1. BiSeI in Pnma, at 300 K: r²SCAN+rVV10 50% quantile of the κL-weighted phonon frequency distribution for a 100 nm grain size 32 1/cm, 90% quantile of the κL-weighted phonon frequency distribution for a 100 nm grain size 87 1/cm
2. intermetallic ZrPd₂Pt₈ in C2/m, #12: DFT-r2SCAN imaginary part of the interband dielectric function at 3 eV 14, imaginary part of the interband dielectric function at 5 eV 7.2
3. Sn₂ZrSSe₅ in P3m1, #156: rVV10 formation energy per atom -0.7 eV atom⁻¹
4. MnPF in P1̄, #2, calculated at 300 K: DFT-r2SCAN phonon frequency below which 50% of the heat is carried 51 1/cm, phonon frequency below which 90% of the heat is carried 125 1/cm